DFT results

| Compound | Symmetry | System | lab value | Functional | Harmonic heat capacity at 298 K by r2SCAN [J/(mol K)] |
|---|---|---|---|---|---|
| V3Cr2B6 | Cmmm | - | - | r2SCAN, harmonic, at constant volume | 176 |
| Ta2V3Si3 | I4cm | - | - | r2SCAN, harmonic, at constant volume | 170.4 |
| Cd11Zn4AlPTe15 | Cm | element: P | - | r2SCAN, harmonic, at constant volume | 771 |
| TiNi | P31m | - | TiNi (phase not stated): heat capacity 49 J/(mol K) | r2SCAN, harmonic, at constant volume | 46.6 |
| fluorite-type CuAl2 | - | - | CuAl2 (I4/mcm): heat capacity 73.56 J/(mol K) (290 to 373 K, mean over 17-100 C) | r2SCAN+rVV10, harmonic, at constant volume | 66.9 |
| Mg6Be24Se25S5 | P-4m2 | element: Mg | - | r2SCAN+rVV10, harmonic, at constant volume | 1212 |
| SnAs2O7 | C2 | - | - | r2SCAN, harmonic, at constant volume | 177 |
| rock salt HfN | - | - | heat capacity 39.4 J/(mol K) (298.15 K) | r2SCAN+rVV10, harmonic, at constant volume | 39.6 |
| CrB-type ScGa | - | - | - | r2SCAN, harmonic, at constant volume | 47.0 |
| Y3InN | Pm-3m | - | - | r2SCAN, harmonic, at constant volume | 114.5 |
| Nd2Ir | Pnma | - | - | r2SCAN, harmonic, at constant volume | 73.5 |
| Ag2MgGeO4 | I-4 | - | - | r2SCAN, harmonic, at constant volume | 157.6 |